DFT results

## RbNbOBr2Cl2 (#5)
r²SCAN+rVV10 results
m_h* (∥ b): 0.93 m0
effective hole mass 25° away from the [101] direction: 2.1 m0
effective hole mass 2° away from the [10−1] direction: 29 m0

## Eu2SiS4 (#11)
r2SCAN results
m_h* (∥ b): 26 m0

## C17H11BrN2 (#2)
r²SCAN+rVV10 results
effective hole mass 15° away from the [111] direction: 3.5 m0
effective hole mass 10° away from the [1−10] direction: 6.2 m0
hole effective mass at 17 degrees from the direction perpendicular to the ab plane: 8.0 m0

## thorium tin oxide ThSn2O6 (#12)
r2SCAN results
m_h* (∥ b): 3.1 m0
m_h at 16° to the (100) plane normal: 5.2 m0
hole effective mass at 16° from the c axis: 12 m0

## ZnNiGe2O6 (C2/c)
r²SCAN+U results
c-axis hole mass m_h,c: 2.5 m0
m_h* (∥ b): 6.2 m0
effective mass of holes normal to the (100) plane: 41 m0

## zinc manganese fluoride ZnMnF4 (#9)
r²SCAN+U results
effective hole mass 24° away from the [101] direction: 2.5 m0
m_h* (∥ b): 12 m0

## potassium barium thorium telluride K2BaThTe4 (#10)
r²SCAN+rVV10 results
m_h* (∥ b): 0.42 m0
m_h at 3° to the (100) plane normal: 1.1 m0
hole effective mass at 3° from the c axis: 2.8 m0

## sodium magnesium arsenide NaMgAs (#129)
r2SCAN results
m* of holes parallel to the (001) plane: 0.49 m0
c-axis hole mass m_h,c: 2.7 m0

## potassium dysprosium bismuth sulfide K2DyBiS4 (#10)
r²SCAN+rVV10 results
effective mass of holes at 2° to the a-axis: 0.43 m0
m_h* (∥ b): 2.4 m0
hole effective mass at 2 degrees from the direction perpendicular to the ab plane: 7.7 m0

## calcium aluminum hafnium oxide Ca2Al2Hf2O9 (#60)
r2SCAN results
hole effective mass along the a axis: 3.1 m0
c-axis hole mass m_h,c: 4.5 m0
m_h* (∥ b): 9.5 m0

## C28H22Cl2CuN6O2S2 (#2)
r²SCAN+rVV10 results
effective mass of holes at 8° to the a-axis: 3.8 m0
effective mass of holes at 10° to the b-axis: 9.1 m0

## potassium iron bromide K2Fe2Br7 (#2)
r²SCAN+U+rVV10 results
hole effective mass along the a axis: 14 m0

## indium vanadium chloride In2V3Cl8 (#12)
r²SCAN+U+rVV10 results
m_h at 5° to the (100) plane normal: 7.4 m0
hole effective mass at 5° from the c axis: 11 m0
m_h* (∥ b): 24 m0

## Cu2GeS3 (#36)
r2SCAN results
c-axis hole mass m_h,c: 0.95 m0
m_h* (∥ b): 1.3 m0
hole effective mass along the a axis: 2.0 m0

## Li2BaMg(PO4)2 (#147)
r2SCAN results
m* of holes parallel to the (001) plane: 3.7 m0
c-axis hole mass m_h,c: 8.3 m0

## magnesium aluminum sulfide MgAl2S4 (#166)
r²SCAN+rVV10 results
m* of holes parallel to the (001) plane: 1.6 m0